Computed values

Compound, Space group, System, Method, Remark, Result, observed
Ca2LaMoO6, P-1, -, r²SCAN+U, -, effective mass of electrons at an angle of 7° to the crystallographic b axis 1.6 m0; effective electron mass at 7° to the c direction 3.8 m0; electron effective mass m* parallel to the reciprocal axis a* 9.4 m0, -
FeNi3(111)/TaSi2(0001), -, -, r²SCAN+rVV10, -, ideal work of separation (W_sep) 4.75 J/m2; shortest distance across the interface 2.28 Å; ΔΦ (FeNi3 relative to TaSi2) 1.03 eV, -
ordered AgInTe0.5Se1.5, #5, -, r²SCAN+rVV10, -, average Bader charge of Ag 0.28 e; average Bader charge of In 1.06 e; average Bader charge of Te -0.48 e; average Bader charge of Se -0.74 e, -
Pm-3m Ca3PN(110) on R-3m NaTmS2(10-14), -, -, r²SCAN+rVV10, -, ideal work of separation (W_sep) 0.91 J/m2; shortest distance across the interface 2.13 Å; interface dipole (ID) -1.27 eV, -
Y2TaRu3, #65, -, r2SCAN, -, perceptual lightness L* 75; a* value 2; CIE 1976 b* coordinate 2; CIELAB chroma C* 3, -
Ca2RuBiO6, #225, -, HSE06, -, formation energy -1.66 eV/atom, -
rutile GeO2, P42/mnm, +5.4% shear strain between [001] and [100], AM05, -, lowest zone-center optical phonon frequency (negative if imaginary) 99.38 1/cm, -
ordered In0.75Al0.25Sb, #121, "In vacancy, 2a (0, 0, 0), allowed μi giving the lowest defect ΔHf", r²SCAN+rVV10 with HSE06 band edges, -, defect formation energy at the valence band maximum (q = +1) 2.13 eV; defect formation energy at the valence band maximum (q = 0) 2.80 eV; defect formation energy at the valence band maximum (q = -1) 3.10 eV; defect formation energy at the valence band maximum (q = -3) 3.62 eV, -
BiTiS2, P3m1, -, r²SCAN+rVV10, -, perceptual lightness L* 72; a* value 2; CIE 1976 b* coordinate -3; CIELAB chroma C* 4, -
MoRhPt, #107, -, HSE06, -, computed energy band gap 0.00 eV, -
K3Np(PO4)2, P21/m, -, r2SCAN, -, CBM effective mass 25.00 m0, -
ScAlO3 perovskite, Pnma, Eu on Sc's site, r²SCAN with HSE06 band edges, -, "zero-phonon line energy E_ZPL for capture of a hole by the defect with charge -1 4.23 eV; reorganization energy for hole capture by the q = -1 defect 0.74 eV; mean energy of the phonons coupled to hole capture by a centre of charge -1 76 meV; lower-bound Huang-Rhys factor for capture of a hole by the defect with charge -1 9.7; crossing-point barrier for nonradiative multiphonon hole capture by the center in charge state -1 4.12 eV; Eem (radiative h⁺ capture, initial charge -1) 3.49 eV", -
BaMg3La2, #123, -1.5% axial strain in the [110] direction, r2SCAN, -, volume per atom 34.4 Å³/atom, -
TiNbMn4, #160, -, r2SCAN, -, unscreened Drude plasma energy 3.29 eV; smallest principal value of unscreened ħω_p 2.93 eV; energy of the lowest plasmon mode 9.60 eV; solar absorptance of an opaque sample 41 %; T_lum (film thickness 10 nm) 15 %; width of the hyperbolic region 0.00 eV, -
Cd3Be3S2Se4, P3m1, -, SevenNet-0 (machine-learned potential), -, isotropic shear modulus μ (Hill approximation) 19.46 GPa; Hill-averaged Young's modulus 52.71 GPa; elastic stiffness c11 80.89 GPa; elastic stiffness c12 44.86 GPa; elastic stiffness c13 45.08 GPa; elastic stiffness c33 118.1 GPa, -
C2H5K2NO5S2, P21/c, -, r²SCAN+rVV10, -, Vzz(N) 2.23 ×10²¹ V/m²; EFG asymmetry (N) 0.37; magnitude of the N quadrupole coupling constant 1.10 MHz; frequency of the uppermost N NQR line 0.930 MHz, -
Cs4Sb2O5, #8, holes, r²SCAN + spin-orbit coupling, -, thermoelectric power at 300 K and a carrier density of 1e+18 cm⁻³ 655 μV K⁻¹; thermoelectric power at 300 K and a carrier density of 1e+19 cm⁻³ 458 μV K⁻¹; thermoelectric power at 300 K and a carrier density of 1e+20 cm⁻³ 270 μV K⁻¹; thermoelectric power at 300 K and a carrier density of 1e+21 cm⁻³ 106 μV K⁻¹, -
1T-hafnium disulfide, #164, ε_biax = +0.5% in the (0001) plane, B3PW91, -, computed energy band gap 2.38 eV, unstrained HfS2 (P-3m1): band gap 2.0 eV (indirect)
Sc2MgSb2, P4/mbm, -, r2SCAN, "metallic, and in good metals electrons carry most of the heat", B/G 1.76; longitudinal wave speed cL 4.89 km s⁻¹; vt 2.78 km s⁻¹; average sound velocity 3.09 km s⁻¹; characteristic Debye temperature Θ 321 K; glass limit of κ_lat 0.71 W/(m K), -
tin disulfide (SnS2), #227, electrons, HSE06 + spin-orbit coupling, -, thermoelectric power at 900 K and a carrier density of 1e+18 cm⁻³ -627 μV K⁻¹; thermoelectric power at 900 K and a carrier density of 1e+19 cm⁻³ -430 μV K⁻¹; thermoelectric power at 900 K and a carrier density of 1e+20 cm⁻³ -237 μV K⁻¹; thermoelectric power at 900 K and a carrier density of 1e+21 cm⁻³ -84 μV K⁻¹, -
Nb2CoAl3, R-3m, -, PBEsol, -, volume per atom 14.5 Å³/atom, -
ordered Mg0.5Cd0.5Te, #156, -, r2SCAN, -, slope of the VB edge energy vs. temperature at T = 300 K in a fixed cell 0.29 meV/K; zero-point renormalization of the valence band maximum at fixed lattice parameters 35 meV; fixed-lattice ΔE_VBM(300 K) 105 meV, -
NiPt3(0001) surface, #194, "NiPt3-terminated, with NiPt3 beneath", r2SCAN, -, direction-averaged surface stress (tensile positive) 3.7 N/m, -
PtIn8O8, #225, -, r2SCAN, -, Vzz(Pt) 0.00 ×10²¹ V/m²; Vzz(O) 3.93 ×10²¹ V/m²; EFG asymmetry (O) 0.00; magnitude of the O quadrupole coupling constant 2.44 MHz; frequency of the uppermost O NQR line 0.731 MHz, -
SrSn2Te3, #164, -, rSCAN, -, volume per atom 34.6 Å³/atom, -
BaMgTe2, #62, Al atom occupying a Mg lattice site, r²SCAN+rVV10 with HSE06 band edges, -, no. of unpaired e⁻ (charge +1) 0.00; no. of unpaired e⁻ (charge 0) 1; no. of unpaired e⁻ (charge -1) 0.00, -
Cr2Pu5S12, #12, -, r2SCAN, -, closest Cr–S contact distance 2.36 Å; closest Pu–S contact distance 2.64 Å, -
Cs2InBiBr6, #225, ε_biax = +2% in the (001) plane, evGW0@PBEsol, -, computed energy band gap 1.93 eV, -
Ga3Sn5F19, #108, -, r2SCAN, -, closest Ga–F contact distance 1.83 Å; closest Sn–F contact distance 2.16 Å, -
CaMgRhIn3, #51, -, r2SCAN, -, C44 49.1 GPa; C55 34.7 GPa; C66 55.3 GPa, -
Lu2Si2Se7, #12, -, HSE06, -, formation energy -1.00 eV/atom, -
BaFe(AsO4)2, #5, -, r²SCAN+U shifted to the HSE06 gap, -, refractive index in the long-wavelength limit 2.00; electronic dielectric constant 4.00; 589 nm refractive index 2.25; static electronic birefringence 0.431; Δn at 589 nm 0.851; photon energy at which the direct absorption coefficient reaches 1 μm⁻¹ 2.30 eV, -